First-principles data

| Crystal | Space group | Functional | Remark | Magnetic moment [μB per atom] |
|---|---|---|---|---|
| KNaCa2Gd4Al2Ti2O16 | Cmm2 | r²SCAN | the magnetic order is undecided | 0.00 |